1. Ca2BiAlO6 (P21/c): r2SCAN n(O 2p) per atom summed over filled states 5.2, barycentre of the filled part of the O 2p band referenced to the valence band edge E$_{v}$ -1.62 eV
2. Ir$_{5}$LaSi$_{2}$ (Immm, no. 71): r2SCAN n(La 5d) per atom summed over filled states 2.2, mean energy of the filled lanthanum 5d states measured from the Fermi level -3.00 eV, n(La 4f) per atom summed over filled states 0.2, mean energy of the filled lanthanum 4f states measured from the Fermi level -1.81 eV, n(Ir 5d) per atom summed over filled states 8.0, mean energy of the filled iridium 5d states measured from the Fermi level -3.03 eV
3. Ga$_{4}$Ti$_{2}$Zr (I4/mmm, no. 139): r2SCAN n(Ga 4p) per atom summed over filled states 2.3, mean energy of the filled gallium 4p states measured from the Fermi level -3.19 eV
4. InIr$_{4}$Sn$_{3}$Y$_{2}$ (P$\bar{4}$m2, no. 115): r2SCAN n(In 5p) per atom summed over filled states 2.1, mean energy of the filled indium 5p states measured from the Fermi level -3.84 eV, n(Sn 5s) per atom summed over filled states 1.3, mean energy of the filled tin 5s states measured from the Fermi level -8.36 eV, n(Sn 5p) per atom summed over filled states 2.8, mean energy of the filled tin 5p states measured from the Fermi level -3.76 eV
5. CrSiTi (Pnma, no. 62): r2SCAN n(Ti 3d) per atom summed over filled states 3.0, mean energy of the filled titanium 3d states measured from the Fermi level -1.81 eV, n(Cr 3d) per atom summed over filled states 5.2, mean energy of the filled chromium 3d states measured from the Fermi level -2.14 eV, n(Si 3p) per atom summed over filled states 3.1, mean energy of the filled silicon 3p states measured from the Fermi level -3.38 eV
6. LiTl2GdCl6 (P-1): r²SCAN+rVV10 n(Tl 6s) per atom summed over filled states 2.0, barycentre of the filled part of the Tl 6s band referenced to the valence band edge E$_{v}$ -2.64 eV, n(Tl 6p) per atom summed over filled states 0.7, n(Gd 5d) per atom summed over filled states 1.7, n(Gd 4f) per atom summed over filled states 7.1, barycentre of the filled part of the Gd 4f band referenced to the valence band edge E$_{v}$ -3.14 eV
7. AlSi$_{7}$Ti$_{4}$ (I$\bar{4}$m2, no. 119): r2SCAN n(Ti 3d) per atom summed over filled states 3.2, mean energy of the filled titanium 3d states measured from the Fermi level -2.19 eV, n(Al 3p) per atom summed over filled states 2.1, mean energy of the filled aluminum 3p states measured from the Fermi level -4.64 eV, n(Si 3p) per atom summed over filled states 2.8, mean energy of the filled silicon 3p states measured from the Fermi level -4.15 eV
8. AlCs$_{6}$Sb$_{3}$ (P2$_{1}$/m, no. 11): r²SCAN+rVV10 n(Cs 5p) per atom summed over filled states 6.0, barycentre of the filled part of the Cs 5p band referenced to the valence band edge E$_{v}$ -9.93 eV, n(Al 3p) per atom summed over filled states 2.0, n(Sb 5s) per atom summed over filled states 1.7, barycentre of the filled part of the Sb 5s band referenced to the valence band edge E$_{v}$ -7.99 eV, n(Sb 5p) per atom summed over filled states 4.5
9. Au$_{7}$In$_{2}$Sr$_{2}$ (C2/m, no. 12): r2SCAN n(Au 5d) per atom summed over filled states 9.7, mean energy of the filled gold 5d states measured from the Fermi level -4.58 eV, n(In 5s) per atom summed over filled states 1.5, mean energy of the filled indium 5s states measured from the Fermi level -5.64 eV, n(In 5p) per atom summed over filled states 2.4, mean energy of the filled indium 5p states measured from the Fermi level -3.22 eV
10. Ca$_{5}$Mg$_{4}$Rh$_{4}$ (I4/m, no. 87): r2SCAN n(Rh 4d) per atom summed over filled states 9.1, mean energy of the filled rhodium 4d states measured from the Fermi level -1.70 eV
11. Sr12Sn4N3 (P4/mmm): r2SCAN n(Sn 5s) per atom summed over filled states 1.7, mean energy of the filled tin 5s states measured from the Fermi level -6.17 eV, n(Sn 5p) per atom summed over filled states 4.2, mean energy of the filled tin 5p states measured from the Fermi level -0.67 eV, n(N 2p) per atom summed over filled states 4.9, mean energy of the filled nitrogen 2p states measured from the Fermi level -1.04 eV
12. Au$_{8}$SiSn$_{2}$ (C2/m, no. 12): r2SCAN n(Au 5d) per atom summed over filled states 9.7, mean energy of the filled gold 5d states measured from the Fermi level -4.80 eV, n(Sn 5s) per atom summed over filled states 1.7, mean energy of the filled tin 5s states measured from the Fermi level -7.12 eV, n(Sn 5p) per atom summed over filled states 2.7, mean energy of the filled tin 5p states measured from the Fermi level -3.84 eV
13. ordered Rb$_{1.5}$Li$_{0.5}$PuO$_{3}$ (C2/m, no. 12): r²SCAN+U n(O 2p) per atom summed over filled states 4.9, barycentre of the filled part of the O 2p band referenced to the valence band edge E$_{v}$ -2.62 eV
14. C$_{16}$H$_{12}$BrClO$_{2}$S (P$\bar{1}$, no. 2): r²SCAN+rVV10 n(S 3p) per atom summed over filled states 2.7, barycentre of the filled part of the S 3p band referenced to the valence band edge E$_{v}$ -5.01 eV, n(Br 4p) per atom summed over filled states 5.0, barycentre of the filled part of the Br 4p band referenced to the valence band edge E$_{v}$ -2.32 eV, n(Cl 3p) per atom summed over filled states 5.1, barycentre of the filled part of the Cl 3p band referenced to the valence band edge E$_{v}$ -3.20 eV
15. AuSn (P21/m): r2SCAN n(Au 5d) per atom summed over filled states 9.6, mean energy of the filled gold 5d states measured from the Fermi level -5.02 eV, n(Sn 5s) per atom summed over filled states 1.7, mean energy of the filled tin 5s states measured from the Fermi level -7.00 eV, n(Sn 5p) per atom summed over filled states 2.5, mean energy of the filled tin 5p states measured from the Fermi level -3.65 eV
16. TeSe4 (Cc): r²SCAN+rVV10 n(Te 5s) per atom summed over filled states 1.9, barycentre of the filled part of the Te 5s band referenced to the valence band edge E$_{v}$ -11.82 eV, n(Te 5p) per atom summed over filled states 3.4, barycentre of the filled part of the Te 5p band referenced to the valence band edge E$_{v}$ -4.23 eV, n(Se 4p) per atom summed over filled states 4.2, barycentre of the filled part of the Se 4p band referenced to the valence band edge E$_{v}$ -3.05 eV
17. CoRh$_{6}$Zn (C2/m, no. 12): r2SCAN n(Co 3d) per atom summed over filled states 7.6, mean energy of the filled cobalt 3d states measured from the Fermi level -2.82 eV, n(Rh 4d) per atom summed over filled states 8.3, mean energy of the filled rhodium 4d states measured from the Fermi level -2.90 eV, n(Zn 3d) per atom summed over filled states 10, mean energy of the filled zinc 3d states measured from the Fermi level -7.16 eV
18. AgRh$_{2}$Y$_{2}$ (P4/mbm, no. 127): r2SCAN n(Y 4d) per atom summed over filled states 1.9, mean energy of the filled yttrium 4d states measured from the Fermi level -2.55 eV, n(Rh 4d) per atom summed over filled states 8.5, mean energy of the filled rhodium 4d states measured from the Fermi level -2.32 eV, n(Ag 4d) per atom summed over filled states 9.8, mean energy of the filled silver 4d states measured from the Fermi level -5.03 eV
19. Rb$_{2}$S$_{6}$Sr$_{2}$U (C2/m, no. 12): r²SCAN+rVV10 n(Rb 4p) per atom summed over filled states 6.0, barycentre of the filled part of the Rb 4p band referenced to the valence band edge E$_{v}$ -10.02 eV, n(U 6d) per atom summed over filled states 2.9, n(U 5f) per atom summed over filled states 2.7, barycentre of the filled part of the U 5f band referenced to the valence band edge E$_{v}$ -0.93 eV, n(S 3p) per atom summed over filled states 4.9
20. I$_{6}$TeTl$_{2}$ (P2$_{1}$/c, no. 14): r²SCAN+rVV10 n(I 5p) per atom summed over filled states 5.2, barycentre of the filled part of the I 5p band referenced to the valence band edge E$_{v}$ -1.46 eV
21. Ir$_{2}$PtRh$_{9}$ (P4/mmm, no. 123): r2SCAN n(Rh 4d) per atom summed over filled states 8.1, mean energy of the filled rhodium 4d states measured from the Fermi level -3.20 eV, n(Ir 5d) per atom summed over filled states 7.8, mean energy of the filled iridium 5d states measured from the Fermi level -3.65 eV, n(Pt 5d) per atom summed over filled states 8.8, mean energy of the filled platinum 5d states measured from the Fermi level -3.92 eV
22. Br$_{8}$Ga$_{2}$Pb (C2/m, no. 12): r²SCAN+rVV10 n(Br 4p) per atom summed over filled states 5.3, barycentre of the filled part of the Br 4p band referenced to the valence band edge E$_{v}$ -1.52 eV
23. Eu2BiNbO6 (C2/m): r2SCAN n(Bi 6p) per atom summed over filled states 1.3, barycentre of the filled part of the Bi 6p band referenced to the valence band edge E$_{v}$ -6.78 eV, n(Nb 4d) per atom summed over filled states 2.5, barycentre of the filled part of the Nb 4d band referenced to the valence band edge E$_{v}$ -6.54 eV, n(O 2p) per atom summed over filled states 4.8, barycentre of the filled part of the O 2p band referenced to the valence band edge E$_{v}$ -5.24 eV
24. H$_{2}$Mn$_{3}$NaO$_{12}$P$_{3}$ (C2/c, no. 15): r²SCAN+U n(O 2p) per atom summed over filled states 5.1, barycentre of the filled part of the O 2p band referenced to the valence band edge E$_{v}$ -4.46 eV
25. BaPbPdTl (Cmc2$_{1}$, no. 36): r2SCAN n(Ba 5p) per atom summed over filled states 5.9, mean energy of the filled barium 5p states measured from the Fermi level -14.16 eV, n(Pd 4d) per atom summed over filled states 9.4, mean energy of the filled palladium 4d states measured from the Fermi level -2.76 eV, n(Tl 6s) per atom summed over filled states 1.6, mean energy of the filled thallium 6s states measured from the Fermi level -6.22 eV
26. CeNi(PO4)2 (P-3m1): r²SCAN+U n(P 3p) per atom summed over filled states 1.0, barycentre of the filled part of the P 3p band referenced to the valence band edge E$_{v}$ -5.05 eV, n(O 2p) per atom summed over filled states 5.0, barycentre of the filled part of the O 2p band referenced to the valence band edge E$_{v}$ -2.82 eV
27. Ca$_{7}$Pd$_{4}$Sn$_{13}$ (P4/m, no. 83): r2SCAN n(Pd 4d) per atom summed over filled states 9.4, mean energy of the filled palladium 4d states measured from the Fermi level -3.61 eV, n(Sn 5s) per atom summed over filled states 1.5, mean energy of the filled tin 5s states measured from the Fermi level -7.32 eV, n(Sn 5p) per atom summed over filled states 3.1, mean energy of the filled tin 5p states measured from the Fermi level -2.56 eV
28. VCoAl (Cmcm): r2SCAN n(V 3d) per atom summed over filled states 4.0, mean energy of the filled vanadium 3d states measured from the Fermi level -1.73 eV, n(Co 3d) per atom summed over filled states 8.0, mean energy of the filled cobalt 3d states measured from the Fermi level -2.07 eV, n(Al 3p) per atom summed over filled states 2.4, mean energy of the filled aluminum 3p states measured from the Fermi level -3.82 eV
29. Ag$_{2}$BiS$_{6}$V$_{3}$ (P$\bar{6}$2m, no. 189): r2SCAN n(Ag 4d) per atom summed over filled states 9.8, mean energy of the filled silver 4d states measured from the Fermi level -3.98 eV, n(Bi 6s) per atom summed over filled states 1.9, mean energy of the filled bismuth 6s states measured from the Fermi level -10.38 eV, n(Bi 6p) per atom summed over filled states 3.3, mean energy of the filled bismuth 6p states measured from the Fermi level -2.28 eV
30. Rh5Cu (Cm): r2SCAN n(Rh 4d) per atom summed over filled states 8.2, mean energy of the filled rhodium 4d states measured from the Fermi level -3.08 eV, n(Cu 3d) per atom summed over filled states 9.7, mean energy of the filled copper 3d states measured from the Fermi level -2.64 eV
31. Sr4CdF10 (I4/m): r2SCAN n(Cd 4d) per atom summed over filled states 10, barycentre of the filled part of the Cd 4d band referenced to the valence band edge E$_{v}$ -4.46 eV, n(F 2p) per atom summed over filled states 5.8, barycentre of the filled part of the F 2p band referenced to the valence band edge E$_{v}$ -0.98 eV
32. AlCs$_{2}$F$_{6}$Tl (Fm$\bar{3}$m, no. 225): r2SCAN n(Cs 5p) per atom summed over filled states 5.9, barycentre of the filled part of the Cs 5p band referenced to the valence band edge E$_{v}$ -5.68 eV, n(Tl 6s) per atom summed over filled states 1.8, barycentre of the filled part of the Tl 6s band referenced to the valence band edge E$_{v}$ -1.57 eV, n(Tl 6p) per atom summed over filled states 0.5, barycentre of the filled part of the Tl 6p band referenced to the valence band edge E$_{v}$ -3.83 eV